Simulation summary

Rb2S3 (space group Cmc21) | r2SCAN+rVV10 and r2SCAN | electron Fröhlich parameter αe 2.78 | polaron binding energy for electrons 55 meV | electron-polaron mass m_pol 1.3 m_0 | Fröhlich polaron coupling constant for holes 5.70 | average ħω_LO 19 meV
CaAl₄S₇ (space group Pmn2₁), point defect Al_S, site 4b at 0.24 0.82 0.35 | r2SCAN with HSE06 band edges (remark: further charges may be stable) | E_ZPL (hole capture, initial charge -1) 2.81 eV | reorganisation energy λ for hole capture by a centre of charge -1 0.71 eV | average phonon energy ⟨ħω⟩ for hole trapping at a defect of charge -1 32 meV | lower bound on the electron–phonon coupling strength (Huang–Rhys S) for hole capture at defect charge -1 21.9 | classical barrier ΔEb for non-radiative hole capture in the -1 charge state 1.56 eV | peak emission energy Eem for hole capture at charge -1 (if radiative) 2.10 eV